DFT results

Crystal; Symmetry; Theory; Remark; Result
tetragonal SMoO₆; No. 90; CHGNet 0.3.0 (machine-learned potential); -; "conventional cell volume 239.1 Å³; number of atoms in the cell 16; volume per atom 14.94 Å³"
monoclinic CsNa₂Hf₆N₉; No. 12; r2SCAN meta-GGA; -; unit-cell volume (36 atoms) 499.3 Å³
monoclinic LuS₂; No. 12; r2SCAN+D4; -; cell volume (12 atoms) 256.7 Å³
trigonal HfTi₂S₅Se; No. 156; rev-vdW-DF2; -; "cell volume 184.5 Å³; number of formula units Z 1"
trigonal NbRe₂S₄Se₂; No. 156; BEEF-vdW; -; "volume of the unit cell 193.3 Å³; number of formula units Z 1"
monoclinic LaSbTe₃; No. 13; r2SCAN+rVV10; -; "cell volume 2563 Å³; number of atoms in the cell 80"
tetragonal Mg₂CdZnO₄; No. 99; RPBE+D3+U; -; "unit-cell volume (8 atoms) 89.07 Å³; volume per atom 11.13 Å³"
orthorhombic YMg₄Cu; No. 65; r2SCAN meta-GGA; -; "unit cell volume 1057 Å³; number of formula units Z 8"
Lu2Y2C3; I213; r2SCAN meta-GGA; -; "unit cell volume 466.8 Å³; number of formula units Z 4"
CaEu3N2H2; Cm; r2SCAN meta-GGA; -; "cell volume 271.7 Å³; number of atoms in the cell 16"
cubic lithium oxide (Li₂O); No. 225; r2SCAN meta-GGA; -; cell volume V (12 atoms) 95.61 Å³
trigonal Sn₄Cd₂S₃Te₃; No. 156; DFT (PBEsol); -; "cell volume 310.4 Å³; number of formula units Z 1; volume per atom 25.87 Å³"
PdNiSn2; Pmn21; DFT-LDA; -; cell volume V (8 atoms) 137.5 Å³
alpha-MnTe; P63/mmc; HSE06 hybrid DFT; -; "unit cell volume 100.2 Å³; number of formula units Z 2"
trigonal Na₂CuCl₃; No. 164; DFT (PBEsol); -; volume of the conventional unit cell (Z = 1) 116.8 Å³
face-centered cubic rhodium; -; DFT (PBEsol); -; "unit cell volume 53.98 Å³; number of atoms in the cell 4"
orthorhombic Ba₂GaSi; No. 38; DFT (PBEsol); doubtful: two programs disagree under PBEsol; unit-cell volume (Z = 2) 254.7 Å³
hexagonal CsZnBi; No. 194; r2SCAN+rVV10; -; "unit-cell volume 229.0 Å³; number of formula units Z 2"
hexagonal ZrMn₆AlIn₃Sn₂; No. 187; r2SCAN meta-GGA; -; cell volume (Z = 1) 243.2 Å³
spinel nickel germanate; -; DFT-LDA; doubtful; "unit-cell volume 529.6 Å³; number of atoms in the cell 56"
orthorhombic MgLuCu₂; No. 63; r2SCAN meta-GGA; -; "volume of the unit cell 294.9 Å³; number of atoms in the cell 16; volume per atom 18.43 Å³"
LaAgCuZn3; Amm2; r2SCAN+D4; -; "volume of the unit cell (Z = 2) 214.0 Å³; volume per atom 17.84 Å³"
hexagonal Y₅Si₃H; No. 193; DFT (PBE); -; "unit cell volume (Z = 2) 388.3 Å³; volume per atom 21.57 Å³"
Cs2LiSb; F-43m; DFT (PBEsol); -; "volume of the conventional unit cell (16 atoms) 582.9 Å³; volume per atom 36.43 Å³"